Calculated properties

Crystal & Space group & Theory & Wavelength (dip in reflectance) [nm] & Reflectance (dip in reflectance) [%] \\
\hline
Y$_3$HfRh$_4$ & P4/mmm & r²SCAN & 440 & 33 \\
YPt$_2$Ga$_2$ & I4/mmm & r²SCAN & 470 & 33 \\
ordered Ba$_{0.75}$Ca$_{0.25}$Ag & P4/mmm & r²SCAN & 630 & 34 \\
Pd2NiAl & Fm-3m & r²SCAN & 630 & 45 \\